Calculated properties

At the r²SCAN level, tetragonal Mg2Rh5BeB2 [P4/mbm] shows an elastic constant (C11) of 323 GPa, an elastic constant (C12) of 155 GPa, an elastic constant (C13) of 107 GPa, an elastic constant (C33) of 415 GPa, an elastic constant (C44) of 78.7 GPa and an elastic constant (C66) of 113 GPa.
At the r²SCAN level, cubic VCrIrSi [F-43m] shows a volume of 12 Å³ per atom.
According to r²SCAN+rVV10, C12H17NO3 [P-1] has a mean electron mass of 18.00 electron masses.
According to r²SCAN+rVV10, orthorhombic AuI [Cmme] has a calculated least direct gap of 2.06 eV and a calculated band gap with spin-orbit coupling of 1.16 eV.
At the r²SCAN+rVV10 level, monoclinic MnH2Te2 [C2/m] shows a net moment of 0.6 μB per atom.
At the r²SCAN level, orthorhombic CaCu2O3 [Pmmn] (at 600 K) shows a frequency below which heat is carried (50%) of 77 cm-1 and a frequency below which heat is carried (90%) of 230 cm-1.
According to BEEF-vdW, LiAc2OsSe6 [Fm-3m] has an energy of formation of -1.0 eV per atom.
At the r²SCAN level, half-Heusler ScNiSb shows a density of 6.67 g/cm³, an energy above competing phases of -239 meV/atom and a cohesive energy of 4.73 eV/atom.